DFT results

[r²SCAN+rVV10] Mn(O2)F4 (P-1, #2): density of states at the Fermi level = 0.32 per eV per atom
[r2SCAN meta-GGA] ordered Hf0.5Ti0.5Mn (P4/mmm, #123): density of states at the Fermi level = 1.31 per eV per atom